Simulation summary

Formula; Space group; Functional; Remark; Result; experiment
As2HfNi2; I4/mmm, tetragonal; PBEsol+DMFT; -; electronic specific-heat coefficient γ 6.245 mJ/(mol K²); -
AgGaY; P-62m, hexagonal; r2SCAN; -; "energy above the ground-state hull 32 meV atom⁻¹; cohesive energy (E_coh) 3.82 eV/atom; density of states at the Fermi level 0.57 per eV per atom; band-structure Sommerfeld coefficient γ_band 4.05 mJ/(mol K²); ρ 7.07 g cm⁻³"; -
Ge2La7Pt2; Imm2, orthorhombic; r2SCAN; -; "energy above the ground-state hull 72 meV atom⁻¹; cohesive energy (E_coh) 5.09 eV/atom; density of states at the Fermi level 0.80 per eV per atom; band-structure Sommerfeld coefficient γ_band 20.7 mJ/(mol K²); ρ 7.66 g cm⁻³; SOC-corrected formation energy -0.839 eV/atom"; -
Ca2CoFe7O24Sr6; Cmm2, orthorhombic; r2SCAN+U; -; "energy above the ground-state hull 27 meV atom⁻¹; density of states at the Fermi level 0.10 per eV per atom; band-structure Sommerfeld coefficient γ_band 9.2 mJ/(mol K²); ρ 5.31 g cm⁻³"; -
CuGa8Sc2; P4/mmm, tetragonal; r2SCAN, quasi-harmonic to first order, at constant pressure, with the electrons' part, if any; -; heat capacity at constant pressure at 300 K (r2SCAN) 273 J/(mol K); -
Cs2P2S6; Immm, orthorhombic; r2SCAN+rVV10; -; "S_vib at 50 K 63 J/(mol K); S_vib at 100 K 141 J/(mol K); S_vib at 200 K 256 J/(mol K); S_vib at 298 K 338 J/(mol K); S_vib at 600 K 499 J/(mol K); S_vib at 1000 K 623 J/(mol K)"; -
non-crystalline Zr₂₃.₉Al₁₁.₃O₆₄.₈; -; r2SCAN+rVV10; a learned potential made the glass; "vibrational contribution to the entropy at 300 K 2.06 k_B per atom; E_ZPE 74.6 meV atom⁻¹"; -
B2Ca2O6Yb; C2/m, monoclinic; r2SCAN; -; "energy above the ground-state hull 90 meV atom⁻¹; cohesive energy (E_coh) 6.28 eV/atom; density of states at the Fermi level 0.18 per eV per atom; band-structure Sommerfeld coefficient γ_band 4.7 mJ/(mol K²); ρ 4.83 g cm⁻³; SOC-corrected formation energy -3.039 eV/atom"; -
WCo3Al2; P4/mmm; PBEsol+DMFT; -; electronic specific-heat coefficient γ 8.250 mJ/(mol K²); -
Cl5La4Tl; C2/m, monoclinic; r2SCAN+rVV10; -; "energy above the ground-state hull 98 meV atom⁻¹; cohesive energy (E_coh) 4.55 eV/atom; density of states at the Fermi level 0.13 per eV per atom; band-structure Sommerfeld coefficient γ_band 3.0 mJ/(mol K²); ρ 5.09 g cm⁻³; SOC-corrected formation energy -1.983 eV/atom"; -
AgTiZn6; P4/mmm, tetragonal; r2SCAN; -; "energy above the ground-state hull 27 meV atom⁻¹; cohesive energy (E_coh) 2.16 eV/atom; density of states at the Fermi level 0.31 per eV per atom; band-structure Sommerfeld coefficient γ_band 5.92 mJ/(mol K²); ρ 7.73 g cm⁻³"; -
O6SnSr2Y; P21/c, monoclinic; r2SCAN; -; "energy above the ground-state hull 89 meV atom⁻¹; cohesive energy (E_coh) 5.54 eV/atom; density of states at the Fermi level 0.54 per eV per atom; band-structure Sommerfeld coefficient γ_band 12.6 mJ/(mol K²); ρ 5.48 g cm⁻³; SOC-corrected formation energy -2.736 eV/atom"; -
hexagonal Ge2Sb2Te5; -; r2SCAN+rVV10; -; "S_vib at 50 K 80.1 J/(mol K); S_vib at 100 K 190.8 J/(mol K); S_vib at 200 K 332.1 J/(mol K); S_vib at 298 K 418.5 J/(mol K); S_vib at 600 K 573.3 J/(mol K); S_vib at 1000 K 687.6 J/(mol K)"; standard entropy = 378.86 J/(mol K) (layered tetradymite-like, 298 K, silver-saturated, extrapolated from 455-505 K, EMF of galvanic cells)
NaGaGe2O6; C2/c; r2SCAN, harmonic; -; "r2SCAN ratio of the top to the bottom of the first phonon gap (1 if gapless) 1.23; DFT-r2SCAN zero point energy 72.5 meV atom⁻¹; S_vib(298 K, r2SCAN) 187 J/(mol K)"; -
ordered Rb0.5K1.5O3; R-3c, rhombohedral; r2SCAN; -; "energy above the ground-state hull 41 meV atom⁻¹; cohesive energy (E_coh) 3.03 eV/atom; density of states at the Fermi level 0.91 per eV per atom; band-structure Sommerfeld coefficient γ_band 10.70 mJ/(mol K²); ρ 2.50 g cm⁻³"; -
AuClF3P; Pnma, orthorhombic; r2SCAN+rVV10; -; "molar heat capacity at constant volume at 50 K 46.8 J/(mol K); molar heat capacity at constant volume at 100 K 75.0 J/(mol K); molar heat capacity at constant volume at 200 K 103.8 J/(mol K); molar heat capacity at constant volume at 298 K 118.8 J/(mol K); molar heat capacity at constant volume at 600 K 138.6 J/(mol K); molar heat capacity at constant volume at 1000 K 145.2 J/(mol K)"; -
C3Hf5Nb; P31m, trigonal; PBEsol+DMFT; -; electronic specific-heat coefficient γ 19.305 mJ/(mol K²); -
KRhS3U; Cmcm, orthorhombic; r2SCAN; -; "energy above the ground-state hull 47 meV atom⁻¹; cohesive energy (E_coh) 4.83 eV/atom; density of states at the Fermi level 0.34 per eV per atom; band-structure Sommerfeld coefficient γ_band 4.74 mJ/(mol K²); ρ 5.75 g cm⁻³; SOC-corrected formation energy -1.406 eV/atom"; -
AsGaO6Ti; P21/c, monoclinic; PET-MAD, harmonic, on a structure that the potential relaxed and DFT didn't; -; "edge ratio ν_high/ν_low of the lowest-lying vibrational band gap predicted by an ML potential (1 for a gapless spectrum) 1; MLIP zero-point energy E_ZPE 77.3 meV atom⁻¹; vibrational entropy at 298 K from a machine-learning potential 137.7 J/(mol K)"; -
In3Y2Zr; P4/mmm, tetragonal; r2SCAN; -; "energy above the ground-state hull 36 meV atom⁻¹; cohesive energy (E_coh) 4.04 eV/atom; density of states at the Fermi level 0.67 per eV per atom; band-structure Sommerfeld coefficient γ_band 9.48 mJ/(mol K²); ρ 6.89 g cm⁻³"; -
La2N2V; C2/m, monoclinic; r2SCAN; -; "energy above the ground-state hull 55 meV atom⁻¹; cohesive energy (E_coh) 5.63 eV/atom; density of states at the Fermi level 0.56 per eV per atom; band-structure Sommerfeld coefficient γ_band 6.60 mJ/(mol K²); ρ 6.71 g cm⁻³"; -
FeSi2Ti2; P4/mbm, tetragonal; PBEsol+DMFT; -; electronic specific-heat coefficient γ 18.675 mJ/(mol K²); -
Zr2MoSb; P4/mmm; PBEsol+DMFT; -; electronic specific-heat coefficient γ 6.056 mJ/(mol K²); -
NbS2; P63/mmc; PBEsol+DMFT; -; electronic specific-heat coefficient γ 5.226 mJ/(mol K²); NbS2 (phase not stated): Sommerfeld coefficient = 10.71 mJ/(mol K²)